Formula & Space group & Theory & Mn spin moment magnitude (with SOC) [μB] \\
\hline
GaCuIrMn & F-43m, no. 216 & r²SCAN & 3.77 \\